formula & functional & remark & result \\
\hline
amorphous 58.6ZrO₂·14.9Ga₂O₃·26.4WO₃ & r2SCAN with HSE06's shift & a learned potential made the glass & theoretical optical band gap (Tauc) 4.167 eV; refractive index at 633 nm 2.068 \\
amorphous Ge₃₀Te₅₅Se₁₅ & r2SCAN with HSE06's shift & a learned potential made the glass; this method failed a lab check: Tauc gap, between like materials & theoretical optical band gap (Tauc) 0.722 eV \\